Task: estimate the r²SCAN result for MgRuIrO6 (P-31c) (remark: may be too low, without LO-TO splitting).
Answer: highest phonon frequency 690 cm-1

Q: What does r²SCAN give for Nb2Co2AlBi (I-42d)?
A: The highest phonon frequency is 358 cm-1, the mean phonon frequency is 210 cm-1, the Debye temperature of the mean phonon frequency is 403 K, the widest phonon gap is 0 cm-1, the zero point energy is 39.0 meV/atom and the isochoric specific heat at 298 K is 0.252 J/(g K).

Q: What does r²SCAN give for trigonal barium tantalum oxide BaTa2O6 (P-31m, No. 162)?
A: The highest phonon frequency is 776 cm-1, the mean phonon frequency is 349 cm-1, the Debye temperature of the mean phonon frequency is 669 K, the widest phonon gap is 31 cm-1, the zero point energy is 64.8 meV/atom and the isochoric specific heat at 298 K is 0.287 J/(g K).

Q: What does r²SCAN+U give for orthorhombic cesium nickel fluoride Cs4Ni3F10 (Cmce, No. 64)?
A: The highest phonon frequency is 484 cm-1, the mean phonon frequency is 207 cm-1, the Debye temperature of the mean phonon frequency is 398 K, the widest phonon gap is 26 cm-1, the zero point energy is 38.6 meV/atom and the isochoric specific heat at 298 K is 0.425 J/(g K).